First-principles data

## Be12SiB6 (space group Cm)
DFT (r2SCAN) results
chroma C*: 54
lightness L*: 56
redness a*: 52
yellowness b*: 15
least plasma energy over polarisations: 4.62 eV
ratio of the second-greatest to the greatest of the three principal plasma energies: 0.88